{"compound": "MgNi2AsO6", "space_group": "P1", "method": "r²SCAN+U", "volume of the conventional unit cell [Å³]": 95.70, "number of atoms in the cell": 10, "volume per atom [Å³]": 9.570}